Simulation summary

Crystal, Space group, Functional, Energy at which direct absorption first reaches 1 per micrometre [eV], Calculated onset energy in excess of the band gap Eg [eV], Energy at which direct absorption first reaches 10 per micrometre [eV], Optical absorption coefficient for vertical transitions at a wavelength of 589 nm [per μm], Theoretical maximum power conversion efficiency of a 0.5 μm thick solar cell from direct absorption [%]
InHCl, "I4/mmm, No. 139", r2SCAN+rVV10 shifted to the HSE06 gap, 3.53, 0.06, 3.57, 0.00, 1.1
Li4FeNbTe2O12, "P1, No. 1", r2SCAN+U shifted to the HSE06 gap, 3.83, 0.44, 4.33, 0.00, 0.4
Bi2S6O21, "P-1, No. 2", r2SCAN shifted to the HSE06 gap + SOC, 4.94, 0.05, 5.09, 0.00, 0.0
RbPBr3, "P-1, No. 2", r2SCAN+rVV10 shifted to the HSE06 gap, 3.47, 0.21, 3.64, 0.00, 1.3
Rb2CdBr2Cl2, I4/mmm, r2SCAN+rVV10 shifted to the HSE06 gap, 4.39, 0.28, 5.22, 0.00, 0.0
C6H10N18O4, "P21/c, No. 14", r2SCAN+rVV10 shifted to the HSE06 gap, 3.23, 0.09, 3.23, 0.00, 2.4
TlCaO2Cl, "P21/m, No. 11", r2SCAN shifted to the HSE06 gap, 3.61, 0.46, 4.01, 0.00, 0.7
cesium cadmium hafnium sulfide (Cs2CdHfS4), "Fddd, No. 70", r2SCAN+rVV10 shifted to the HSE06 gap, 4.55, 0.56, 4.69, 0.00, 0.0
Li3IBr2, "Cc, No. 9", r2SCAN+rVV10 shifted to the HSE06 gap, 5.65, 0.11, 6.32, 0.00, 0.0
Ni6OF11, P1, r2SCAN+U shifted to the HSE06 gap, 3.43, 0.45, 3.58, 0.00, 1.7
barium aluminum thorium oxide (Ba3Al2ThO8), "P-3m1, No. 164", r2SCAN shifted to the HSE06 gap, 5.39, 0.06, 6.30, 0.00, 0.0
C5H6N3NaO7, "P21/m, No. 11", r2SCAN+rVV10 shifted to the HSE06 gap, 3.48, 0.21, 3.53, 0.00, 1.5